Calculated properties

r2SCAN gives Pd6AlSn in P4/mmm a cell volume of 122.2 Å³ and a number of atoms in the cell of 8.
AM05 gives LiTa2O5 in Cmcm a unit cell volume (Z = 4) of 455.1 Å³ and a volume per atom of 14.22 Å³.